Calculations on tetragonal Hf3TcRu2 in P4/mmm, no. 123 with r²SCAN yield a Hf 5d electron count per atom (filled states) of 2.9, a centre of gravity of the occupied Hf 5d states with respect to the Fermi energy of -2.40 eV, a Tc 4d electron count per atom (filled states) of 6.3, a centre of gravity of the occupied Tc 4d states with respect to the Fermi energy of -1.69 eV, a Ru 4d electron count per atom (filled states) of 7.4 and a centre of gravity of the occupied Ru 4d states with respect to the Fermi energy of -2.40 eV.
Calculations on mobile electrons in monoclinic SrZrV2O8 in C2/m, no. 12 with r2SCAN with spin–orbit coupling yield a thermoelectric power at 600 K and a carrier density of 1e+18 cm⁻³ of -633 μV K⁻¹, a thermoelectric power at 600 K and a carrier density of 1e+19 cm⁻³ of -436 μV K⁻¹, a thermoelectric power at 600 K and a carrier density of 1e+20 cm⁻³ of -242 μV K⁻¹ and a thermoelectric power at 600 K and a carrier density of 1e+21 cm⁻³ of -72 μV K⁻¹.
With r²SCAN, we obtain for MnPt5As in P4/mmm a V/N of 15.8 A^3/atom.
With r2SCAN with HSE06 band edges, we obtain for the O(P) defect in tetragonal BaGe2P2 in P42mc, no. 105 (at the defect's most favorable μ limit) a formation energy in the +1 charge state with the Fermi level at the valence band maximum of 1.43 eV, a formation energy in the 0 charge state with the Fermi level at the valence band maximum of 2.62 eV and a formation energy in the -1 charge state with the Fermi level at the valence band maximum of 3.22 eV.
Calculations on orthorhombic CsRb2CuCl5 in Ibam, no. 72 with r2SCAN+rVV10 yield an energy above hull (E_hull) of 11 meV atom⁻¹, a cohesive energy of the solid of 3.29 eV per atom and a theoretical density of 3.31 g/cm³.
With r²SCAN, we obtain for triclinic SrAg2GeSeS3 in P1, no. 1 a refractive index for light polarized at θ = 86° from z and φ = −133° from x of 2.369, a refractive index for light polarized at θ = 52° from z and φ = 134° from x of 2.548 and a refractive index for light polarized at θ = 39° from z and φ = −38° from x of 2.629.
With r2SCAN+U, we obtain for trigonal CeCrSbO6 in P-31c, no. 163 an energy above hull (E_hull) of 40 meV atom⁻¹ and a theoretical density of 6.04 g/cm³.
With r²SCAN, we obtain for the (110) orthorhombic TiV2N surface in C2221, no. 20 a γ_surf of 2.81 J/m^2.
With PET-OMat-S (machine-learned potential), we obtain for IrCuPt4 in I422 a lowest optical phonon frequency at Γ (imaginary shown as negative) of -33.37 1/cm.
With r2SCAN+U+rVV10, we obtain for orthorhombic K6FeCl8 in Immm, no. 71 an effective electron mass in the a direction of 23 m₀.
With EV93, we obtain for trigonal Ba2CaSrNb2O9 in P-3m1, no. 164 (remark: doubtful) a hole effective mass (harmonic mean over directions) of 1.996 m₀.
With r²SCAN, we obtain for orthorhombic BaCu(PO4)F in P212121, no. 19 a shear modulus of 38.4 GPa, a Young's modulus (Y) of 100 GPa, a Poisson's ratio of 0.30, a theoretical density of 5.02 g/cm³, an inverse volume compressibility of 83.8 GPa and a universal anisotropy factor A_U of 0.29.
With r2SCAN with spin–orbit coupling, we obtain for mobile electrons in tetragonal Al2TeS2 in I41md, no. 109 a maximum PF/τ at 300 K of 20 ×10¹⁰ W/(m K² s), a maximum PF/τ at 600 K of 42 ×10¹⁰ W/(m K² s) and a maximum PF/τ at 900 K of 54 ×10¹⁰ W/(m K² s).
Calculations on triclinic Ag4Cd3Sn2Se9 in P1, no. 1 with r2SCAN+rVV10 yield a heat of formation of -0.39 eV per atom.
With r²SCAN, we obtain for tetragonal V4MoMn5 in P4/mmm, no. 123 an average V Bader charge of 0.60 e, an average Mo Bader charge of -0.07 e and an average Mn Bader charge of -0.47 e.
Calculations on the Mössbauer hyperfine parameters of 99Ru in hexagonal Sc3Ru3AsP2 in P-62m, no. 189 with r²SCAN yield a ruthenium isomer shift referenced to metallic ruthenium of -0.46 mm/s, a Ru Mössbauer quadrupole coupling constant e²qQ of -0.20 mm/s, an electric field gradient V_zz at Ru of -2.57 ×10²¹ V/m² and an EFG asymmetry (Ru) of 0.11.